Simulation summary

Within HSE06 + spin-orbit coupling, p-type carriers in cubic perovskite RbPbCl3 (space group Pm-3m) is found to have a Seebeck coefficient at 300 K (doping 1e+18 per cm³) of 265 μV/K, a Seebeck coefficient at 300 K (doping 1e+19 per cm³) of 102 μV/K and a Seebeck coefficient at 300 K (doping 1e+20 per cm³) of 29 μV/K.
Within HSE06 + spin-orbit coupling, p-type carriers in Ba2LaAg5Se6 (space group C2/m) is found to have a Seebeck coefficient at 300 K (doping 1e+18 per cm³) of 452 μV/K, a Seebeck coefficient at 300 K (doping 1e+19 per cm³) of 260 μV/K, a Seebeck coefficient at 300 K (doping 1e+20 per cm³) of 104 μV/K and a Seebeck coefficient at 300 K (doping 1e+21 per cm³) of 41 μV/K.